Y2SbBi (#166) was studied in DFT (PBEsol), where its volume of the conventional unit cell (hexagonal axes) equals 353.4 Å³, its number of formula units Z equals 3 and its volume per atom equals 29.45 Å³. Within r²SCAN-L, zincblende CdS (#216) is found to have a volume of the conventional unit cell of 204.7 Å³, a number of formula units Z of 4 and a volume per atom of 25.59 Å³. Within PET-OMAD-S (machine-learned potential), VMo2TaC4 (#160) is found to have a volume of the conventional unit cell (hexagonal axes, Z = 3) of 240.8 Å³. ScSi (#141) was studied in DFT (r2SCAN), where its volume of the conventional unit cell equals 288.3 Å³ and its number of formula units Z equals 8. CrOF (#147) was studied in r²SCAN+U+rVV10, where its volume of the conventional unit cell (Z = 6) equals 192.6 Å³. M'-DyTaO4 was studied in DFT (r2SCAN), where its volume of the conventional unit cell (12 atoms) equals 146.4 Å³ and its volume per atom equals 12.20 Å³. Hf2Ni2GaSb (#122) was studied in DFT (r2SCAN), where its volume of the conventional unit cell equals 423.9 Å³ and its number of atoms in the cell equals 24. Nb4TcSi3 (#140) was studied in DFT (r2SCAN), where its volume of the conventional unit cell equals 491.8 Å³, its number of atoms in the cell equals 32 and its volume per atom equals 15.37 Å³. Sc2Cu4Al5Ga (#65) was studied in PET-OMat-S (machine-learned potential), where its volume of the conventional unit cell equals 381.2 Å³, its number of formula units Z equals 2 and its volume per atom equals 15.88 Å³. Within r²SCAN, at 300 K with vibrations, bcc Li is found to have a volume of the conventional unit cell of 43.86 Å³, a number of atoms in the cell of 2 and a volume per atom of 21.93 Å³. Within DFT (r2SCAN), CuHf2N3 (#166) is found to have a volume of the conventional unit cell (hexagonal axes, 18 atoms) of 231.8 Å³. Within DFT (r2SCAN), MgZn2O3 (P3m1) is found to have a volume of the conventional unit cell of 71.03 Å³ and a number of atoms in the cell of 6.